| crystal | symmetry | functional | D$_{calc}$ [g/cm³] | decomposition energy (negative if stable) [meV atom⁻¹] | cohesive energy per atom [eV/atom] | Fermi-level density of states [per eV per atom] |
|---|---|---|---|---|---|---|
| W$_9$C | P1 | DFT (r2SCAN) | 18.59 | 63 | 7.91 | 0.33 |